Simulation summary

DFT (LDA) run on gallium aluminum phosphide (GaAlP₂) [P4̄m2, tetragonal] finished: unit cell volume = 80.14 Å³, number of formula units Z = 1
PET-OMAD-S (machine-learned potential) run on Al₃P₂As [I4̄m2, tetragonal] finished: volume of the conventional unit cell (12 atoms) = 254.8 Å³
DFT-PBEsol run on InGaS3 [P61] finished: unit cell volume (Z = 6) = 695.6 Å³
r2SCAN+SOC run on copper gallium nitride (Cu₃GaN) [Pm3̄m, cubic] finished: unit cell volume = 61.05 Å³, number of atoms in the cell = 5
DFT-r2SCAN run on Zn₂SiO₄-II finished: unit-cell volume (Z = 4) = 318.3 Å³, volume per atom = 11.37 Å³
DFT-r2SCAN run on intermetallic Zr₂AuAg [P4mm, tetragonal] finished: unit cell volume (4 atoms) = 79.75 Å³
DFT-r2SCAN run on HgP₂N₄ [I4̄, tetragonal] finished: volume of the conventional unit cell (Z = 2) = 166.7 Å³
DFT-r2SCAN run on Ni₃TeO₆ [R3, rhombohedral] finished: unit cell volume (hexagonal axes, Z = 3) = 310.2 Å³
DFT-r2SCAN run on intermetallic Li₂AuBi [P6₃/mmc, hexagonal] finished: cell volume V = 173.8 Å³, number of atoms in the cell = 8, volume per atom = 21.73 Å³
DFT-PBEsol run on VTa2NbO8 [Cmmm] finished: unit-cell volume (24 atoms) = 272.6 Å³
PET-OMat-S (machine-learned potential) run on Ca₃MnCo₂Ru₃P₆ [F222, orthorhombic] finished: unit-cell volume (Z = 4) = 928.9 Å³
DFT-HSE06 run on lutetium iron silicide (LuFeSi) [Pnma, orthorhombic] finished: unit cell volume (Z = 4) = 188.6 Å³
PET-OMat-S (machine-learned potential) run on manganese phosphide (MnP) [Cmcm, orthorhombic] finished: unit cell volume (8 atoms) = 92.02 Å³
DFT-PBEsol run on intermetallic Fe₆PdNi [P4/mmm, tetragonal] finished: unit-cell volume = 93.74 Å³, number of formula units Z = 1
TM run on palladium carbide (Pd₃C) [P6₃22, hexagonal] finished: unit-cell volume = 102.8 Å³, number of formula units Z = 2
r2SCAN+rVV10 run on CsInSbTe [P1̄, triclinic] finished: unit cell volume = 658.1 Å³, number of atoms in the cell = 16
vdW-DF3-opt2 run on half-Heusler ZrPtPb finished: unit-cell volume (12 atoms) = 269.1 Å³
DFT-HSE06 run on barium copper oxide (BaCu₂O₂) [I4₁/amd, tetragonal] finished: unit cell volume (Z = 4) = 332.8 Å³
DFT (LDA) run on B2 VRu [Pm-3m] finished: conventional cell volume (2 atoms) = 25.70 Å³
DFT-PBEsol run on beta′-AuZn finished: unit cell volume = 30.62 Å³, number of atoms in the cell = 2
DFT-r2SCAN run on cadmium indium vanadium oxide (CdInV₂O₆) [Pmn2₁, orthorhombic] finished: unit cell volume = 213.2 Å³, number of formula units Z = 2
PET-MAD-S 1.6 (machine-learned potential) run on vanadium nitride (V₄N₅) [I4/m, tetragonal] finished: unit cell volume (18 atoms) = 162.2 Å³
DFT-r2SCAN run on lithium silicide (Li₃Si) [Immm, orthorhombic] finished: cell volume V (Z = 2) = 115.3 Å³
GFN1-xTB (tight binding) run on WZrS₃Se [P3m1, trigonal] (remark: doubtful: it relaxed to a cell whose proportions differ from the given one's by over 8%) finished: unit cell volume (12 atoms) = 235.2 Å³
r2SCAN+rVV10 run on Li₂Tl₃AgIn₆Se₁₂ [Cm, monoclinic] finished: volume of the conventional unit cell = 1212 Å³, number of atoms in the cell = 48
DFT (LDA) run on intermetallic Rb₃K₂AgBi₂ [R3̄m, rhombohedral] finished: unit cell volume (hexagonal axes, 24 atoms) = 895.4 Å³
DFT-PBE run on hexagonal WSi2 [P6222] finished: unit cell volume = 122.5 Å³, number of formula units Z = 3, volume per atom = 13.61 Å³
BLYP run on intermetallic Pt₅Pd [Cmmm, orthorhombic] finished: unit cell volume (12 atoms) = 198.8 Å³
DFT-r2SCAN run on rubidium gold fluoride (Rb₂AuF) [Cmcm, orthorhombic] finished: cell volume (Z = 4) = 482.3 Å³, volume per atom = 30.14 Å³
GFN1-xTB (tight binding) run on Si [Ia3̄, cubic] finished: cell volume = 322.8 Å³, number of atoms in the cell = 16
r2SCAN+rVV10 run on Ge3Te2Se [P3m1] finished: unit cell volume (6 atoms) = 154.0 Å³, volume per atom = 25.66 Å³
DFT-r2SCAN run on MnBe6Al2 [Imm2] finished: unit cell volume (Z = 4) = 346.0 Å³